With r²SCAN, we obtain for a configurationally random alloy of Fe2.25Ni0.75Ge [Pm-3m] a mean sizes of spin moments in atomic spheres (Fe) of 2.75 μB, a mean sizes of spin moments in atomic spheres (Ni) of 0.35 μB and a mean sizes of spin moments in atomic spheres (Ge) of 0.10 μB.